Crystal  Space group  Method  Volume of the unit cell [Å³]  Number of formula units Z
InAl2NAs2  I-4m2  DFT (PBE)  235.8  2